{"formula": "Ti2V3S4Se6", "sg": "P3m1, #156", "xc": "r2SCAN+rVV10", "remark": "another spin order may be lower", "magnetic moment [μB/formula unit]": 3.12}
{"formula": "RuV3O8", "sg": "C2/m, #12", "xc": "r2SCAN+U", "magnetic moment [μB/formula unit]": 5.00}
{"formula": "Y2MnIr2Al9", "sg": "Cmcm, #63", "xc": "PBE", "remark": "another spin order may be lower", "magnetic moment [μB/formula unit]": 2.42}
{"formula": "Cs2BeTiO4", "sg": "F-43m", "xc": "PBE0", "magnetic moment [μB/formula unit]": 0.00}
{"formula": "half-Heusler ThRhSb", "xc": "r2SCAN", "magnetic moment [μB/formula unit]": 0.00}
{"formula": "KPbBiTeO6", "sg": "R3, #146", "xc": "r2SCAN", "magnetic moment [μB/formula unit]": 0.00}
{"formula": "P2NBr7", "sg": "C2, #5", "xc": "r2SCAN+D4", "magnetic moment [μB/formula unit]": 0.00}
{"formula": "KY2CuS4", "sg": "Cmcm", "xc": "HSE06", "magnetic moment [μB/formula unit]": 0.00}
{"formula": "MgFeO2", "sg": "R-3m, #166", "xc": "LDA", "remark": "another spin order may be lower", "magnetic moment [μB/formula unit]": 4.0}
{"formula": "K3LuF6", "sg": "P21/c", "xc": "r2SCAN0", "magnetic moment [μB/formula unit]": 0.00}
{"formula": "NbPd2Cu", "sg": "I4/mmm, #139", "xc": "r2SCAN", "magnetic moment [μB/formula unit]": 0.2}
{"formula": "Nb2CO", "sg": "R-3m, #166", "xc": "PBE", "magnetic moment [μB/formula unit]": 0.00}
{"formula": "YGe3", "sg": "Cmcm, #63", "xc": "r2SCAN+rVV10", "magnetic moment [μB/formula unit]": 0.00}
{"formula": "Er3Pt2", "sg": "C2/m", "xc": "r2SCAN", "remark": "4f moments left out", "magnetic moment [μB/formula unit]": 0.3}
{"formula": "Fe3InC", "sg": "Pm-3m, #221", "xc": "PBEsol", "remark": "another spin order may be lower", "magnetic moment [μB/formula unit]": 3.24}
{"formula": "K2BaMo2O8", "sg": "R-3m, #166", "xc": "r2SCAN", "magnetic moment [μB/formula unit]": 0.00}
{"formula": "Sr7Ge2Te3", "sg": "C2/m", "xc": "r2SCAN+rVV10", "magnetic moment [μB/formula unit]": 0.00}
{"formula": "CuGa2AsS2", "sg": "I-4m2, #119", "xc": "HSE06", "magnetic moment [μB/formula unit]": 0.00}
{"formula": "W5Co", "sg": "Cmmm, #65", "xc": "BEEF-vdW", "remark": "another spin order may be lower", "magnetic moment [μB/formula unit]": 1.69}
{"formula": "K2CuSbSe4", "sg": "I-4, #82", "xc": "HSE06", "magnetic moment [μB/formula unit]": 0.00}
{"formula": "MnV2B4", "sg": "Imm2", "xc": "r2SCAN", "remark": "another spin order may be lower", "magnetic moment [μB/formula unit]": 2.39}
{"formula": "Co2Al3", "sg": "I4/mmm, #139", "xc": "r2SCAN", "remark": "other calculations of this phase find no net moment", "magnetic moment [μB/formula unit]": 1.14}
{"formula": "Ni3TeO6", "sg": "R3, #146", "xc": "r2SCAN+rVV10", "magnetic moment [μB/formula unit]": 2.0}
{"formula": "TbNiSn", "sg": "Pnma, #62", "xc": "r2SCAN", "remark": "4f moments left out", "magnetic moment [μB/formula unit]": 0.00}
{"formula": "PaNi", "sg": "Fd-3m, #227", "xc": "r2SCAN", "magnetic moment [μB/formula unit]": 1.0}
{"formula": "Fe3Cu5", "sg": "P4/mmm, #123", "xc": "r2SCAN", "remark": "the magnetic order is undecided", "magnetic moment [μB/formula unit]": 8.54}
{"formula": "Li7CuMg48Sc8O64", "sg": "I4/mmm", "xc": "r2SCAN", "magnetic moment [μB/formula unit]": 0.00}
{"formula": "V2NH", "sg": "R-3m, #166", "xc": "PBEsol", "magnetic moment [μB/formula unit]": 0.00}
{"formula": "1T-TiSe2", "xc": "r2SCAN+rVV10", "magnetic moment [μB/formula unit]": 0.00}
{"formula": "Ru3O3F8", "sg": "C2/c, #15", "xc": "r2SCAN", "magnetic moment [μB/formula unit]": 0.00}
{"formula": "CaHf4N6", "sg": "P2/m", "xc": "r2SCAN", "magnetic moment [μB/formula unit]": 0.00}
{"formula": "RbCoO2", "sg": "I-42d", "xc": "r2SCAN+rVV10", "magnetic moment [μB/formula unit]": 0.00}